Compound	Symmetry	Case	Theory	Valence band maximum below the vacuum level [eV]
alpha-LiSiNO	-	(100) surface, 7.9 Å film	HSE06@PBE	6.97
alpha-quartz GeO$_{2}$	P3$_{2}$21, trigonal	(0001) surface, 9.6 Å film	hybrid DFT (HSE06)	9.61